First-principles data

compound, symmetry, system, functional, result
ZrCoGa, P-62m, -, r²SCAN, density of states within about 0.2 eV of the Fermi energy 0.655 states/eV per atom
ordered Ta0.25Nb0.75Mo, Pmmm, "+1.6% uniaxial strain along [010], other dimensions held", HSE, "density of states within about 0.2 eV of the Fermi energy 0.566 states/eV per atom; energy difference ΔE with respect to the unstrained lattice 3.701 meV/atom; uniaxial stress (+ tensile, − compressive) 4.739 GPa"
Nb3Ru4Cu, I4/mmm, -, HSE, density of states within about 0.2 eV of the Fermi energy 0.183 states/eV per atom
kotulskite (PdTe), P63/mmc, -, r2SCAN+rVV10, density of states within about 0.2 eV of the Fermi energy 0.510 states/eV per atom; average v_F 5.826 10⁵ m/s
NbTa2Mo, Fm-3m, on the lattice of NbW2Mo, r2SCAN-L, density of states within about 0.2 eV of the Fermi energy 1.053 states/eV per atom; average v_F 6.074 10⁵ m/s
MgLaAg2Hg2, P-3m1, -, AM05, density of states within about 0.2 eV of the Fermi energy 0.640 states/eV per atom
VTiCN, R3m, -, HSE, density of states within about 0.2 eV of the Fermi energy 0.298 states/eV per atom; average v_F 5.722 10⁵ m/s
TiCoNiGa, I-4m2, at 4 GPa, HSE, density of states within about 0.2 eV of the Fermi energy 0.120 states/eV per atom
Cu7In, Fm-3m, -, rVV10, density of states within about 0.2 eV of the Fermi energy 0.236 states/eV per atom
Y2ZrAl6, P6/mmm, on the lattice of Sc2ZrAl6, MS0, density of states within about 0.2 eV of the Fermi energy 0.288 states/eV per atom
Cd3N2, R-3c, -, r²SCAN, density of states within about 0.2 eV of the Fermi energy 0.120 states/eV per atom
ZrTiAs, I4/mmm, -, r2SCAN+SOC, density of states within about 0.2 eV of the Fermi energy 0.495 states/eV per atom